Calculations on Na<sub>2</sub>Zn<sub>2</sub>O<sub>3</sub> (space group P2<sub>1</sub>/c) with r²SCAN shifted to the HSE06 gap yield a calculated excess of the optical onset over the energy gap of 0.05 eV, an energy at which direct absorption first reaches 10 per micrometre of 3.57 eV, an absorption coefficient at 589 nm from direct transitions of 0.00 per μm and a photovoltaic efficiency limit of a 0.5 μm film from direct optical transitions of 7.4 %.
Calculations on Sr<sub>4</sub>BiAsO (space group I4mm) with r²SCAN shifted to the HSE06 gap + SOC yield a calculated excess of the optical onset over the energy gap of 0.11 eV, an energy at which direct absorption first reaches 10 per micrometre of 2.28 eV, an absorption coefficient at 589 nm from direct transitions of 8.5 per μm and a photovoltaic efficiency limit of a 0.5 μm film from direct optical transitions of 29.0 %.
With r²SCAN shifted to the HSE06 gap, we obtain for LiCr<sub>2</sub>PaO<sub>8</sub> (space group I-4m2) a calculated excess of the optical onset over the energy gap of 0.21 eV, an energy at which direct absorption first reaches 10 per micrometre of 2.60 eV, an absorption coefficient at 589 nm from direct transitions of 0.00 per μm and a photovoltaic efficiency limit of a 0.5 μm film from direct optical transitions of 10.7 %.
Calculations on Rb2PdI3F (space group No. 38) with r²SCAN+rVV10 shifted to the HSE06 gap yield a calculated excess of the optical onset over the energy gap of 0.93 eV, an energy at which direct absorption first reaches 10 per micrometre of 2.59 eV, an absorption coefficient at 589 nm from direct transitions of 0.014 per μm and a photovoltaic efficiency limit of a 0.5 μm film from direct optical transitions of 7.7 %.